DFT results

Crystal & Symmetry & Method & Result \\
\hline
Rb$_3$TeSe & P$\bar{6}$ & HSE06 hybrid DFT & theoretical least direct gap 2.30 eV; theoretical band gap with spin-orbit coupling 1.82 eV; theoretical least direct gap with spin-orbit coupling 2.10 eV \\
Al$_2$GeSe & P$\bar{4}$m2 & HSE06 hybrid DFT & theoretical least direct gap 1.24 eV \\